| Crystal | Symmetry | Functional | Orbital-resolved DOS at E_F for Sc 3d (eV⁻¹ per Sc atom) | Orbital-resolved DOS at E_F for Ru 4d (eV⁻¹ per Ru atom) |
|---|---|---|---|---|
| Sc2Ru | I4/mmm | DFT (r2SCAN) | 0.11 | 0.040 |